With PBE, we obtain for AgBiO2 (C2/m) (remark: doubtful: it includes the strain energy of another functional's geometry) an E − E(P4mm) of -187.6 meV/atom.